1. B3 aluminium phosphide: GFN1-xTB (tight binding) conventional cell volume 172.0 Å³, number of atoms in the cell 8
2. Mn<sub>6</sub>Bi<sub>3</sub>Se<sub>2</sub>S (space group C2/m, #12): SevenNet-l3i5 (machine-learned potential) (remark: not the ground state) cell volume 488.1 Å³, number of atoms in the cell 24
3. LaHoAl<sub>4</sub> (space group F-43m, #216): r2SCAN unit cell volume 506.9 Å³, number of atoms in the cell 24
4. Ca11Cu4In9 (space group Cmmm): r²SCAN+rVV10 unit cell volume (Z = 2) 1202 Å³
5. HfThBr8 (space group #119): PET-MAD-S 1.6 (machine-learned potential) unit cell volume 601.2 Å³, number of formula units Z 2
6. CrMn<sub>3</sub>P<sub>4</sub> (space group Pm, #6): r2SCAN unit cell volume 110.6 Å³, number of formula units Z 1
7. Ir<sub>8</sub>Ge (space group I4/mmm, #139): r2SCAN volume of the conventional unit cell (18 atoms) 258.7 Å³
8. SnC<sub>4</sub> (space group R3m, #160): PBE volume of the unit cell (hexagonal axes) 284.3 Å³, number of formula units Z 6, volume per atom 9.478 Å³
9. Mg2Al2O5 (space group Cm): r2SCAN cell volume 1346 Å³, number of atoms in the cell 144
10. AlB<sub>5</sub>As<sub>6</sub> (space group Amm2, #38): GFN1-xTB (tight binding) volume of the conventional unit cell (24 atoms) 418.5 Å³
11. Ir<sub>3</sub>CuAl<sub>4</sub> (space group Pmmm, #47): r2SCAN unit cell volume (8 atoms) 106.8 Å³
12. CsKRbBiF6 (space group R3): SevenNet-l3i5 (machine-learned potential) unit cell volume (hexagonal axes, Z = 3) 674.9 Å³, volume per atom 22.50 Å³
13. CaCu<sub>2</sub>In (space group P4/mmm, #123): HSE06 conventional cell volume (4 atoms) 79.65 Å³
14. Si2H4O(OH)Cl (space group P1): r²SCAN+rVV10 unit cell volume 140.9 Å³, number of formula units Z 1
15. TlAsS<sub>2</sub> (space group R3m, #160): WC unit-cell volume (hexagonal axes, 12 atoms) 265.8 Å³
16. Rh4NiPdZn6 (space group I4/mmm): PBEsol volume of the conventional unit cell (Z = 2) 312.2 Å³
17. In5Ga2AsSb6 (space group R3m): PET-OMAD-S (machine-learned potential) unit cell volume (hexagonal axes) 1341 Å³, number of atoms in the cell 42, volume per atom 31.92 Å³
18. Mg<sub>3</sub>CuO<sub>4</sub> (space group Pm-3m, #221): r2SCAN conventional cell volume (Z = 1) 73.66 Å³
19. Ta<sub>2</sub>NbMoCo<sub>8</sub> (space group P3m1, #156): PET-OMat-S (machine-learned potential) unit cell volume (12 atoms) 149.9 Å³
20. Ti<sub>5</sub>Te<sub>4</sub> (space group I4/m, #87): PET-OMat-S (machine-learned potential) conventional cell volume 392.6 Å³, number of formula units Z 2
21. ScCuGa<sub>2</sub> (space group Cmcm, #63): BEEF-vdW cell volume V (16 atoms) 264.9 Å³
22. Co<sub>3</sub>NiCu<sub>2</sub> (space group Pm, #6): MACE-MPA-0 (machine-learned potential) conventional cell volume (Z = 1) 67.64 Å³, volume per atom 11.27 Å³
23. BaZn<sub>4</sub>Al<sub>4</sub> (space group F-43m, #216): r2SCAN unit-cell volume 716.4 Å³, number of formula units Z 4
24. ZnIn<sub>2</sub>PbAs<sub>4</sub> (space group I-42m, #121): PET-OMat-S (machine-learned potential) cell volume V 460.0 Å³, number of formula units Z 2
25. NaLiTe (space group Pnma): r²SCAN+rVV10 unit cell volume (12 atoms) 289.2 Å³
26. TiNiAl2 (space group Fm-3m): EAM (force field) volume of the conventional unit cell 253.2 Å³, number of formula units Z 4
27. AcPtAl (space group P2<sub>1</sub>3, #198): r2SCAN volume of the conventional unit cell (Z = 4) 308.0 Å³
28. TaV<sub>5</sub>C<sub>4</sub>Si<sub>2</sub> (space group P-3m1, #164): PET-OMat-S (machine-learned potential) cell volume 132.5 Å³, number of atoms in the cell 12
29. Hf<sub>2</sub>SnGeO<sub>8</sub> (space group I-4m2, #119): PBEsol conventional cell volume 294.9 Å³, number of formula units Z 2
30. ZrNbSi (space group I4/mmm): r2SCAN volume of the conventional unit cell (Z = 4) 217.4 Å³
31. Cu<sub>2</sub>ZnNiO<sub>5</sub> (space group P2/m, #10): r²SCAN+U volume of the unit cell 709.9 Å³, number of formula units Z 8
32. HfPbGe<sub>2</sub>O<sub>8</sub> (space group C2/m, #12): r2SCAN volume of the unit cell 270.1 Å³, number of atoms in the cell 24, volume per atom 11.26 Å³